Simulation summary

Calculations on a sheet of Sb2SeTe2 (R3m) (2 layers) with PBE+D3(BJ) yield a cleavage energy of 0.50 J/m². Calculations on a freestanding sheet of rhombohedral graphite (carbon) (R-3m, #166) (number of layers: 1) with DFT-LDA yield a cleavage energy of 0.14 J/m². Calculations on a freestanding sheet of Janus SnSSe (P3m1, #156) (2 layers thick) with MACE-MPA-0+D3(BJ) (machine-learned potential) yield a cleavage energy of 0.38 J/m². Calculations on a sheet of Mg2CaCl6 (C2/m) (1 layer) with PBE+D3(BJ) yield a cleavage energy of 0.19 J/m². With PBE+D3(BJ), we obtain for a freestanding sheet of ordered Zr0.5Ti0.5Te2 (P2/m, #10) (number of layers: 1) a cleavage energy of 0.60 J/m². Calculations on a sheet of Sn2S3Se (Cm) (2 layers) with SevenNet-l3i5+D3(BJ) (machine-learned potential) yield a cleavage energy of 0.33 J/m². Calculations on a freestanding sheet of SnPtS2Se2 (P2/m, #10) (2 layers thick) with PBE+D3(BJ) yield a cleavage energy of 0.44 J/m². Calculations on a freestanding sheet of BiSbSeTe2 (R3m, #160) (2 layers thick) with PBE+D3(BJ) yield a cleavage energy of 0.45 J/m². Calculations on a freestanding sheet of 1T-vanadium ditelluride (P-3m1, #164) (4 layers thick) with PBE+D3(BJ) yield a cleavage energy of 0.66 J/m². With DFT-LDA, we obtain for a freestanding sheet of WSSe (Cm, #8) (2 layers thick) a cleavage energy of 0.28 J/m². With RPBE+D3, we obtain for a sheet of Bi2Te2Se (R3m) (1 layer) a cleavage energy of 0.32 J/m². Calculations on a freestanding sheet of 2H-tungsten telluride (2 layers thick) with rev-vdW-DF2 yield a cleavage energy of 0.35 J/m². Calculations on a freestanding sheet of MoSeTe (R3m, #160) (2 layers thick) with DFT-LDA yield a cleavage energy of 0.29 J/m². Calculations on a freestanding sheet of ordered In0.5Ga0.5Se (R3m, #160) (3 layers thick) with PET-OMat-S+D3(BJ) (machine-learned potential) yield a cleavage energy of 0.32 J/m². With PET-MAD-S 1.6+D3(BJ) (machine-learned potential), we obtain for a sheet of Sn3GeSe8 (P-3m1) (2 layers) a cleavage energy of 0.33 J/m². With PBE+D3(BJ), we obtain for a freestanding sheet of ordered W0.5Mo0.5Te2 (Pmn2_1, #31) (number of layers: 1) a cleavage energy of 0.57 J/m². With vdW-DF-C09, we obtain for a sheet of InSbSe3 (C2/m) (2 layers) a cleavage energy of 0.44 J/m². Calculations on a freestanding sheet of BiSbSTe2 (R3m, #160) (3 layers thick) with PBE+D3(BJ) yield a cleavage energy of 0.57 J/m². With PBE+D3(BJ), we obtain for a freestanding sheet of CuScAsCl (R3m, #160) (2 layers thick) a cleavage energy of 0.42 J/m². Calculations on a freestanding sheet of 4H-tin(IV) sulfide (number of layers: 1) with PET-OMAD-S+D3(BJ) (machine-learned potential) yield a cleavage energy of 0.49 J/m². Calculations on a sheet of GeBi2Te4 (R-3m) (1 layer) with r2SCAN+rVV10 yield a cleavage energy of 0.29 J/m². With PBE+D3(BJ), we obtain for a freestanding sheet of PtSiSe2TeS (Cm, #8) (number of layers: 1) a cleavage energy of 0.50 J/m². With DFT-LDA, we obtain for a sheet of Sb2Te3 (R-3m) (2 layers) a cleavage energy of 0.33 J/m². Calculations on a freestanding sheet of Hf2ZrS5Se (Cm, #8) (number of layers: 1) with PBE+D3(BJ) yield a cleavage energy of 0.40 J/m².